Calculated properties

compound & symmetry & method & remark & result \\
\hline
Ga2 Hf1 Zr3 & Fmm2, orthorhombic & PET-OMAD-S (machine-learned potential) & - & unit-cell volume 469.5 Å³; number of atoms in the cell 24; volume per atom 19.56 Å³ \\
Co1 Fe1 Pd4 Si10 & C2/m, monoclinic & r²SCAN & doubtful & unit-cell volume 417.6 Å³; number of atoms in the cell 32; volume per atom 13.05 Å³ \\
Ag1 O2 Sc1 & R3m, rhombohedral & GGA-PBE & - & unit-cell volume (hexagonal axes) 162.7 Å³; number of formula units Z 3 \\
Hf2NiPtGe2 & P-4m2 & GGA-PBEsol & - & unit-cell volume (Z = 3) 317.5 Å³ \\
Mg2 Pd4 Sb1 Sn1 & R-3m, rhombohedral & r²SCAN & - & unit-cell volume (hexagonal axes, 24 atoms) 405.4 Å³ \\
Cd1 Mg1 O6 Zn4 & Cm, monoclinic & GGA-PBEsol & - & unit-cell volume 300.1 Å³; number of atoms in the cell 24; volume per atom 12.50 Å³ \\
Ba1 Cu4 Zn9 & I4/mcm, tetragonal & r²SCAN & - & unit-cell volume 865.8 Å³; number of formula units Z 4 \\
Ge1 O8 Sn3 & I-42m, tetragonal & GGA-PBE & - & unit-cell volume (24 atoms) 271.5 Å³; volume per atom 11.31 Å³ \\
Si1 Te31 Zr32 & Cm, monoclinic & r²SCAN & - & unit-cell volume 3155 Å³; number of formula units Z 2 \\
Br5 Cs2 Na1 Pu1 & Cmc21, orthorhombic & r2SCAN+U & - & unit-cell volume 1396 Å³; number of atoms in the cell 36 \\
Nb1 Se1 & P-6m2, hexagonal & GGA-PBEsol & - & unit-cell volume (2 atoms) 34.64 Å³ \\
Cu1 Sc1 Se3 Sr1 & Cmcm, orthorhombic & r²SCAN & - & unit-cell volume (Z = 4) 545.0 Å³ \\
D019 WIr3 & P63/mmc & GGA-PBE & - & unit-cell volume (8 atoms) 117.8 Å³ \\
Li1 O2 Yb1 & R-3m, rhombohedral & HSEsol & - & unit-cell volume (hexagonal axes) 133.9 Å³; number of formula units Z 3 \\
Al1 B2 Re2 & Cmmm, orthorhombic & r²SCAN & - & unit-cell volume 106.0 Å³; number of atoms in the cell 10; volume per atom 10.60 Å³ \\
Ge1 Hf1 O4 & Pmmm, orthorhombic & PET-OMat-S (machine-learned potential) & - & unit-cell volume 136.9 Å³; number of atoms in the cell 12 \\
In2 Pt3 & P63/mmc, hexagonal & SevenNet-l3i5 (machine-learned potential) & - & unit-cell volume (Z = 4) 388.3 Å³ \\
simple cubic Ge & - & MACE-MPA-0 (machine-learned potential) & - & unit-cell volume (1 atom) 19.93 Å³ \\
Fe4 V1 W1 & F-43m, cubic & r²SCAN & - & unit-cell volume (24 atoms) 300.5 Å³; volume per atom 12.52 Å³ \\
Cs2 Np2 Se6 U1 & C2/m, monoclinic & r2SCAN+rVV10 & - & unit-cell volume (22 atoms) 794.6 Å³ \\
LiSn2B4 & Amm2 & rev-vdW-DF2 & - & unit-cell volume (Z = 2) 227.2 Å³ \\
Al1 Mo1 Si1 & P3212, trigonal & GGA-PBE & - & unit-cell volume (Z = 3) 129.4 Å³ \\
Ag1 In1 S1 Te1 & I212121, orthorhombic & r²SCAN & - & unit-cell volume (16 atoms) 463.2 Å³; volume per atom 28.95 Å³ \\
Hf1 O6 Sr1 Ti2 & R32, rhombohedral & GGA-PBE & - & unit-cell volume (hexagonal axes, Z = 3) 358.0 Å³; volume per atom 11.93 Å³ \\